Within DFT (LDA), CsNaPH (space group No. 156) is found to have a unit cell volume of 98.99 Å³ and a number of formula units Z of 1.

intermetallic CoNi₂Fe (space group No. 119) was studied in PET-OMat-S (machine-learned potential), where its unit cell volume equals 88.13 Å³ and its number of formula units Z equals 2.

Within DFT (LDA), LaOBiTe2 (space group P4/nmm) is found to have a unit cell volume (Z = 2) of 277.3 Å³.

Within DFT-r2SCAN, intermetallic FeNiPd (space group No. 12) is found to have a unit cell volume of 151.6 Å³, a number of atoms in the cell of 12 and a volume per atom of 12.63 Å³.

Within PET-OMat-S (machine-learned potential), intermetallic Y₂PdGa (space group No. 123) is found to have a unit cell volume (4 atoms) of 89.53 Å³.

Within rVV10, Ge2S2SeTe (space group P3m1) is found to have a unit cell volume (6 atoms) of 140.2 Å³ and a volume per atom of 23.36 Å³.

Within PET-OMat-S (machine-learned potential), SnPb₃STeSe₂ (space group No. 25) is found to have a unit cell volume (8 atoms) of 244.2 Å³.

Within DFT-PBEsol, Mg₄SSeTe₂ (space group No. 111) is found to have a unit cell volume of 227.9 Å³ and a number of atoms in the cell of 8.

Within PBE+D3(BJ), Ag2SeBr6 (space group Fm-3m) is found to have a unit cell volume (36 atoms) of 995.6 Å³.

HoAu4 (space group I4/m) was studied in vdW-DF3-opt2, where its unit cell volume equals 188.1 Å³ and its number of atoms in the cell equals 10.

Within DFT-HSE06, Ba₄AsO₆ (space group No. 167) is found to have a unit cell volume (hexagonal axes) of 1173 Å³ and a number of formula units Z of 6.

aluminum ruthenium iron oxide (Al₂RuFeO₆) (space group No. 146) was studied in PET-OMat-S (machine-learned potential), where its unit cell volume (hexagonal axes) equals 296.0 Å³ and its number of atoms in the cell equals 30.

elpasolite Cs₂NaScBr₆ was studied in DFT-r2SCAN, where its unit cell volume equals 1369 Å³ and its number of atoms in the cell equals 40.

Within DFT (LDA), Pd3S (space group Cmcm) is found to have a unit cell volume (Z = 4) of 236.0 Å³.

YCuZnAs2 (space group P3m1) was studied in HSEsol, where its unit cell volume (Z = 1) equals 95.40 Å³.

Within non-SCC DFTB (tight binding), SiO2 (space group C2/c) is found to have a unit cell volume of 333.6 Å³ and a number of atoms in the cell of 24.

Within HISS, MnAl2Te4 (space group I-42m) is found to have a unit cell volume of 445.8 Å³ and a number of atoms in the cell of 14.

Within DFT-r2SCAN, Sc2GaN3 (space group Pmmm) is found to have a unit cell volume of 130.5 Å³ and a number of formula units Z of 2.

Within DFT (LDA), tantalum germanide (Ta₂Ge) (space group No. 139) is found to have a unit cell volume (6 atoms) of 98.27 Å³ and a volume per atom of 16.38 Å³.

Within DFT (LDA), hafnium cobalt ruthenium boride (Hf₃Co₂RuB₃) (space group No. 38) is found to have a unit cell volume of 209.1 Å³ and a number of formula units Z of 2.

Within DFT-PBEsol, hafnium titanium nitride (HfTiN₂) (space group No. 129) is found to have a unit cell volume of 83.92 Å³ and a number of formula units Z of 2.

Within DFT-PBE, scandium iron boride (ScFe₂B₂) (space group No. 139) is found to have a unit cell volume of 104.2 Å³, a number of formula units Z of 2 and a volume per atom of 10.42 Å³.

In₇P₆Sb (space group No. 160) was studied in PBE0+SOC, where its unit cell volume (hexagonal axes) equals 1125 Å³ and its number of atoms in the cell equals 42.

Within DFT-PBEsol, intermetallic HfTaMoRu (space group No. 99) is found to have a unit cell volume (Z = 1) of 65.90 Å³ and a volume per atom of 16.47 Å³.

intermetallic NiPd₂Tl (space group No. 123) was studied in DFT-r2SCAN, where its unit cell volume equals 62.60 Å³ and its number of atoms in the cell equals 4.

Nd₂(C₂O₄)(HPO₃)₂·4H₂O (space group No. 2) was studied in DFT-r2SCAN, where its unit cell volume (30 atoms) equals 334.2 Å³ and its volume per atom equals 11.14 Å³.

TaSb₃O₇ (space group No. 20) was studied in DFT-r2SCAN, where its unit cell volume equals 652.5 Å³ and its number of formula units Z equals 4.

Within r2SCAN+U+rVV10, calcium manganese iron oxide (Ca₂MnFeO₅) (space group No. 62) is found to have a unit cell volume of 438.1 Å³ and a number of atoms in the cell of 36.

Lu₄Ir₂AgAuC₂ (space group No. 139) was studied in MACE-MPA-0 (machine-learned potential), where its unit cell volume (Z = 2) equals 364.8 Å³.

Within AM05, intermetallic Rb₂SrMgBi₂ (space group No. 115) is found to have a unit cell volume of 247.3 Å³ and a number of atoms in the cell of 6.

Within r2SCANh, SrCdSi₂P₄ (space group No. 82) is found to have a unit cell volume (16 atoms) of 351.8 Å³.

intermetallic Pt₃NiAl₄ (space group No. 123) was studied in MS-B86bl, where its unit cell volume equals 110.4 Å³ and its number of formula units Z equals 1.